| formula | symmetry | theory | remark | total spin moment [μB/formula unit] |
|---|---|---|---|---|
| K4La3PuTe8 | R-3m | r2SCAN+rVV10 | - | 5.00 |
| ScSiS<sub>3</sub> | P-31m, No. 162 | r2SCAN+rVV10 | - | 0.00 |
| trirutile CoSb<sub>2</sub>O<sub>6</sub> | - | PBE+U | in its own antiferromagnetic order | 0.00 |
| Co<sub>4</sub>Nb<sub>2</sub>O<sub>9</sub> | P-3c1, No. 165 | r2SCAN+U | - | 0.00 |